Simulation summary

crystal  space group  system  method  r2SCAN+U average phonon linewidth-to-frequency ratio at 300 K [%]  relative coherence contribution to the lattice thermal conductivity at 300 K (r2SCAN+U) [%]
Ag2BiNi2V2O8(AsO4)  I41/acd, tetragonal  temperature: 300  Boltzmann equation in r2SCAN+U  5.3  67